Calculations on tetragonal ordered Cd0.5Zn0.5GeAs2 (space group I-4, No. 82) with DFT-r2SCAN yield an elastic constant (C16) of -0.1 GPa.
Calculations on BiInS3 (space group Cmc21) with SCAN+rVV10 yield a formation energy of -0.53 eV per atom.
Calculations on the tetragonal NbP(001)/orthorhombic Ag3PSe4(010) interface with r²SCAN+rVV10 yield a shortest distance across of 2.48 Å.
With DFT-r2SCAN, we obtain for tetragonal Sr2CaTi3O9 (strontium calcium titanium oxide) (space group P4/mmm, No. 123) a theoretical band gap of 2.28 eV.
Calculations on Fe5Pd7 (space group C2/m) with DFT-r2SCAN yield a largest atomic moment of 3.42 μB, a magnetisation of 1.23 T, a size of the spin polarisation at Fermi level of 61 % and a lead of parallel spins over the best other order of 29 meV per magnetic atom.
Calculations on monoclinic Zr6N5 (zirconium nitride) (space group C2/m, No. 12) with DFT-r2SCAN yield a volume of 13.2 Å³ per atom.
With r²SCAN+rVV10, we obtain for LiBaNbTe4 (space group I-4) a density of 4.82 g/cm³, an energy above competing phases of 162 meV/atom and a cohesive energy of 3.89 eV/atom.
With DFT (LDA), we obtain for C3BrN (space group P21/m) (remark: doubtful: it relaxed to a cell whose proportions differ from the given one's by over 8%) a volume of 16.6 Å³ per atom.
Calculations on triclinic CsRbKSnBS5 (space group P-1, No. 2) with r²SCAN+rVV10 yield a density of 3.15 g/cm³, an energy above competing phases of 17 meV/atom and a cohesive energy of 3.84 eV/atom.
Calculations on a (0001)-oriented surface of rhombohedral TlDyTe2 (thallium dysprosium telluride) (space group R-3m, No. 166) (terminated by a half layer of Tl over Te, from the bulk band edges) with r²SCAN+rVV10 (remark: 4f levels left out) yield a surface ionization energy of 3.33 eV.
Calculations on a neutral vacant Li site in rhombohedral ordered LiTa0.5Nb0.5O3 (space group R3, No. 146) (site 3a at 0 0 0, Li-rich) with DFT-r2SCAN yield a formation energy of 5.58 eV.
With the Boltzmann equation for a metal (r²SCAN, scaled by Ziman's formula, with PBEsol's spin-orbit correction), we obtain for orthorhombic Y2IrGe (yttrium iridium germanide) (space group Amm2, No. 38) (spin-orbit: if heavy) a phonon-limited resistivity at 77 K by Ziman's formula of 14.09 μΩ cm.
With DFT-r2SCAN, we obtain for orthorhombic CaNiC2 (calcium nickel carbide) (space group Amm2, No. 38) a bulk modulus of 120 GPa.
Calculations on a Sb substitutional on Te in triclinic Ba2P2TeO9 (space group P-1, No. 2) with DFT-HSE06 yield a transition level above valence band (+1/-1) of 1.84 eV and a transition level below conduction band (+1/-1) of 3.32 eV.
With r²SCAN+rVV10, we obtain for tetragonal PmBiO2Br2 (space group P4mm, No. 99) (remark: 4f levels left out) an energy above hull of 0.0 meV/atom, a density of 7.40 g/cm³ and a formation energy with spin-orbit coupling of -2.194 eV/atom.
With DFT-r2SCAN, we obtain for tetragonal Y2Rh3GaGe4 (yttrium rhodium gallium germanide) (space group P-4m2, No. 115) a nearest neighbours (Rh–Ge) of 2.39 Å, a nearest neighbours (Ga–Ge) of 2.56 Å and a nearest neighbours (Y–Ge) of 3.16 Å.